With r2SCAN, we obtain for CaAu3Ga (space group Pa-3) a states at Fermi level with spin-orbit coupling of 0.32 per eV per atom.
Calculations on NaLiPd2F6 (space group R3) with r2SCAN shifted to the HSE06 gap yield a refractive index at long wavelengths of 1.73, an electronic permittivity of 3.00, a refractive index at 589 nm of 1.80, a birefringence at long wavelengths of 0.034, a birefringence at 589 nm of 0.044 and a Abbe number of 13.
Calculations on electron carriers in AsIrS4 (space group C2/m) with HSE06 + spin-orbit coupling yield a Seebeck coefficient at 600 K (doping 1e+18 per cm³) of -446 μV/K, a Seebeck coefficient at 600 K (doping 1e+19 per cm³) of -253 μV/K and a Seebeck coefficient at 600 K (doping 1e+20 per cm³) of -100 μV/K.
With HSE06, we obtain for Hf2Al4C5 (hafnium aluminum carbide) (space group R-3m) a calculated band gap with spin-orbit coupling of 0.00 eV.